Calculated properties

Calculations on a Mg atom occupying a Sc lattice site (Mg_Sc) in rhombohedral ScInS2 (space group #166) with HSE yield a transition level ε(0/1-) measured from the VBM of 0.00 eV and a transition level ε(0/1-) measured down from the CBM of 0.83 eV.
Calculations on tetragonal Ta4CrMn3 (space group #123) with r²SCAN (remark: metallic, and in good metals electrons carry most of the heat) yield a bulk-to-shear modulus ratio of 2.01, a longitudinal speed of sound of 5.41 km s⁻¹, a transverse elastic wave velocity v_t of 2.96 km s⁻¹, an average speed of sound of 3.30 km s⁻¹, a Debye characteristic temperature of 405 K and a theoretical minimum κ_L of 1.1 W m⁻¹ K⁻¹.